Pb₃HfTi₂O₉ (lead hafnium titanium oxide) [P4mm] was studied in SevenNet-l3i5 (machine-learned potential), where its unit cell volume equals 212.4 Å³, its number of formula units Z equals 1 and its volume per atom equals 14.16 Å³.
Within DFT-r2SCAN, defect chalcopyrite zinc aluminum selenide is found to have a unit-cell volume of 338.4 Å³ and a number of formula units Z of 2.
Within GFN1-xTB (tight binding), Mo₃ReS₈ (molybdenum rhenium sulfide) [Pmm2] (remark: doubtful: it relaxed to a cell whose proportions differ from the given one's by over 8%) is found to have a unit cell volume of 212.9 Å³, a number of atoms in the cell of 12 and a volume per atom of 17.74 Å³.
Cs1 N2 P1 [Fd-3m] was studied in DFT (LDA), where its unit cell volume equals 428.0 Å³ and its number of atoms in the cell equals 32.
Within DFT-PBEsol, O9 Re1 Te1 W1 [P3m1] is found to have a cell volume V of 163.0 Å³ and a number of atoms in the cell of 12.
Within SevenNet-0 (machine-learned potential), NbCo2Cu3Al2 [P3m1] is found to have a conventional cell volume of 106.8 Å³, a number of formula units Z of 1 and a volume per atom of 13.35 Å³.
C1 Hf4 N3 [Pm-3m] was studied in DFT-PBE, where its unit-cell volume equals 94.96 Å³, its number of atoms in the cell equals 8 and its volume per atom equals 11.87 Å³.
KLi2F3 [I4/mmm] was studied in DFT-r2SCAN, where its unit cell volume (Z = 2) equals 136.2 Å³.